Calculated properties

HSE06 predicts that BaAu2Ga [R-3m] has an elastic Debye temperature of 160.6 K. PBEsol predicts that Al2SnTe [I-42d] has an elastic Debye temperature of 252.0 K. MACE-MPA-0 (machine-learned potential) gives BiSr2SbO6 [C2/m] an elastic Debye temperature of 347.6 K. HSE06 gives PdRh2Hf [P4/mmm] an elastic Debye temperature of 392.3 K. HSE06 predicts that LaRuPbSi [P21/m] has an elastic Debye temperature of 292.9 K. PBEsol gives TaV5C6 [C2/m] an elastic Debye temperature of 844.8 K. PBEsol predicts that PdAs2 [C2/c] has an elastic Debye temperature of 300.1 K. PET-MAD-S 1.6 (machine-learned potential) predicts that Hg2Li2RbCsTe4 [Cmm2] has an elastic Debye temperature of 117.3 K. PBEsol predicts that Zn2HgCdS4 [R3m] has an elastic Debye temperature of 244.7 K.